Computed values

As2 In2 S1 Se1 Zn2 (Pm), +3.38% [100]/[010] shear strain
functional: DFT-PBEsol
strain energy per atom: 1.354 meV atom⁻¹
tangential stress: 0.537 GPa

Ni2Cu4Al (R3m)
functional: DFT-r2SCAN
average DOS within approximately ±0.2 eV of the Fermi level: 0.610 states/eV per atom
maximum spin magnetic moment on a single atom: 0.525 μ_B

B6 Cr9 Fe1 (I4/m)
functional: DFT-r2SCAN
mean Bader basin volume V_Bader of Cr: 9.2 Å³
mean Bader basin volume V_Bader of Fe: 9.2 Å³
mean Bader basin volume V_Bader of B: 8.9 Å³

C4 Ta1 Ti3 (Pm-3m)
functional: DFT-r2SCAN
modulus of rigidity: 217 GPa
Young's modulus of elasticity: 520 GPa

Ba2 Ir2 Sn1 (C2/c)
functional: DFT-r2SCAN
interband ε2 at 0.5 eV: 30
interband ε2 at 0.75 eV: 20
interband ε2 at 1 eV: 18
interband ε2 at 1.25 eV: 20
interband ε2 at 1.5 eV: 17
interband ε2 at 2 eV: 19

Al1 Rh2 Zr1 (I4/mmm)
functional: DFT-r2SCAN
remark: metallic, and in good metals electrons carry most of the heat
B/G: 2.57
longitudinal sound velocity vL: 5.87 km/s
transverse sound velocity: 2.97 km/s
Debye sound velocity vD: 3.33 km/s
characteristic Debye temperature Θ: 397 K
theoretical minimum κL: 1.1 W/m-K

Ba3Sr2In4 (P-3m1)
functional: DFT-r2SCAN
reflectance trough wavelength: 720 nm
reflectance at the dip: 57 %

Ac1 Nb1 O6 Ra2 (C2/m)
functional: DFT-r2SCAN
r²SCAN energy gap without spin-orbit interaction: 3.51 eV

As1 Cr1 O4 (Cmmm)
functional: DFT-HSE06
magnitude of the largest Cr magnetic moment within atomic spheres: 2.39 μ_B

C4H12CaO10 (P-1), (001) surface, ending in O over H, from the bulk band edges
functional: r2SCAN+rVV10
E_vac − E_VBM: 7.01 eV

As1 La7 N5 (Cmcm)
functional: DFT-r2SCAN
plasma energy: 2.23 eV
root-mean-square Fermi velocity: 3.74 ×10⁵ m/s
electrical resistivity times electron MFP: 39.7 ×10⁻¹⁶ Ω m²
lowest plasma frequency ωp: 1.16 eV
highest plasma frequency ωp in any direction: 2.80 eV
electrical resistivity times electron mean free path (ρ·λ) for transport along the best axis: 26.6 ×10⁻¹⁶ Ω m²

NaRb2TlI6 (R-3)
functional: vdW-DF3-opt1
calculated VBM–CBM gap: 0.61 eV

Na2MoO4 (Fd-3m)
functional: DFT-PBE
calculated VBM–CBM gap: 4.36 eV
experiment: optical gap 4.57 eV (absorption edge from [F(R)hv]^2 plot, UV-Vis diffuse reflectance)

Na3Sc2(BO3)3 (R-3c)
functional: DFT-r2SCAN
E_above_hull: 4 meV atom⁻¹
atomisation energy per atom: 6.11 eV atom⁻¹
density: 2.62 g/cm^3

P2_1/c Pt5Se4(10-2)/Pnma Fe3C(010)
functional: r2SCAN+rVV10
W_sep: 2.60 J/m²
smallest cross-interface atomic separation: 2.36 Å
V_CPD: 0.88 eV

Bi(HSeO3)(SeO3) (Cc)
functional: r2SCAN+rVV10 and r2SCAN
frequency of the most intense Raman mode: 841 1/cm
area percentage of the strongest Raman peak: 9
scattering efficiency of the strongest Raman-active phonon: 100 ×10⁻⁹ per cm per sr
total Raman scattering efficiency S: 1200 ×10⁻⁹ per cm per sr
average electronic dielectric constant: 3.78